Calculated properties

Within r²SCAN, titanium cobalt silicide (TiCo6Si6) (P6/mmm) is found to have a field gradient Vzz (Ti) of -4.33 ×10²¹ V/m², a field gradient's asymmetry (Ti) of 0.00, a quadrupole coupling size (Ti) of 25.8 MHz, a highest NQR line (Ti) of 5.54 MHz, a field gradient Vzz (Co) of -2.87 ×10²¹ V/m² and a field gradient's asymmetry (Co) of 0.81.

Within HSE, Ni2Cr2Ge2O9 (P-3c1) is found to have a volume of 9.5 Å³/atom.

lithium niobium oxide (LiNbO2) (P6_3/mmc) (uniaxially strained by +3% along [1-100]) was studied in HSE, where its calculated band gap equals 2.14 eV.

cesium potassium lithium bromide (CsK2LiBr4) (Cmcm) was studied in r²SCAN+rVV10, where its distance to the next valence band equals 0.00 eV.

Ba8AgAu5 (I-4) was studied in r²SCAN, where its nearest neighbours (Ba–Au) equals 3.28 Å and its nearest neighbours (Ba–Ag) equals 3.34 Å.

bismuth magnesium telluride (Bi2MgTe4) (R-3m) was studied in r²SCAN + SOC (remark: The undoped crystal's own electrons and holes change the coefficient by 10 μV/K or more up to 10¹⁸ per cm³ at 300 K, up to 10¹⁹ at 600 K and up to 10²⁰ at 900 K, and the second set's often at heavier doping and lower temperature too. Those values, of which some even have their sign reversed, hang on the gap, and on giving electrons and holes the same relaxation time. r2SCAN usually makes a gap too narrow. HSE06 gives these bands a gap of 0.16 eV), where its undoped Seebeck coefficient with scattering by density of states (300 K) equals -117 μV/K, its undoped Seebeck coefficient with scattering by density of states (600 K) equals -89 μV/K and its undoped Seebeck coefficient with scattering by density of states (900 K) equals -67 μV/K.

Within r²SCAN+rVV10, holmium bromide (HoBr3) (C2/m) is found to have a hole density of states mass of 3.0 m_e, an effective density of valence states at 300 K of 1.3e+20 per cm³ and a distance to the next valence band of 0.11 eV.

Within GGA-PBEsol, Sc4SnBi intermetallic (Imma) is found to have a density of states within about 0.4 eV of the Fermi level of 0.871 states/eV per atom and an energy of mixing from Sc2Sn and Sc2Bi in the P4/nmm structure of -10.70 meV/atom.